crystal & symmetry & method & result \\
\hline
CoNi$_{2}$Sn$_{8}$ & P$\bar{1}$ & BEEF-vdW & cell volume per atom 23 Å³ per atom \\
Mg$_{3}$Sr$_{2}$Zn$_{2}$ & C2/m & DFT (r2SCAN) & room-temperature resistivity 24 μΩ·cm \\